Calculated properties

r2SCAN meta-GGA predicts that BiGeTe<sub>3</sub> (#162) has a conventional cell volume of 359.1 Å³, a number of atoms in the cell of 10 and a volume per atom of 35.91 Å³.

DFT (PBE) predicts that Pb<sub>3</sub>Hf<sub>2</sub>ZrO<sub>9</sub> (#123) has a conventional cell volume (15 atoms) of 216.6 Å³.

GFN1-xTB (tight binding) gives ZrTi<sub>4</sub>V<sub>2</sub>N<sub>7</sub> (#160) a conventional cell volume (hexagonal axes) of 370.4 Å³, a number of formula units Z of 3 and a volume per atom of 8.820 Å³.

HSE06 hybrid DFT gives Bi2ZrO5 (Pnma) a conventional cell volume (32 atoms) of 426.9 Å³.

r²SCAN+rVV10 predicts that monoclinic UCl2F2 (#12) has a conventional cell volume of 438.2 Å³, a number of formula units Z of 4 and a volume per atom of 21.91 Å³.

HSEsol predicts that CsCl-type LaIn (Pm-3m) has a conventional cell volume (Z = 1) of 59.56 Å³.

PET-MAD-S 1.6+D3(BJ) (machine-learned potential) predicts that vacancy-ordered double perovskite cesium platinum iodide has a conventional cell volume of 1449 Å³, a number of formula units Z of 4 and a volume per atom of 40.26 Å³.

DFT (PBEsol) predicts that A15 Ti<sub>3</sub>Ir has a conventional cell volume (Z = 2) of 121.7 Å³.